First-principles data

compound & space group & method & total magnetic moment [μB per formula unit] \\
\hline
rhombohedral chromium iron cobalt germanide CrFe$_4$Co$_{10}$Ge$_5$ & R$\bar{3}$m & r²SCAN & 28.0 \\
HfBeBC & P-3m1 & r²SCAN & 0.00 \\
cubic cerium magnesium arsenide Ce$_6$Mg$_{23}$As & Fm$\bar{3}$m & r²SCAN & 7.97 \\
Pa5PuN6 & C2/m, No. 12 & r²SCAN & 4.64 \\